I6 Nb1 Ti1 (C2/m, No. 12) was studied in r2SCAN+U+rVV10, where its effective density of states in the valence band at room temperature equals 6.9e+19 cm⁻³, its VB1–VB2 splitting in the spin channel of the VBM equals 0.02 eV and its absolute VBM↑–VBM↓ separation equals 1.08 eV.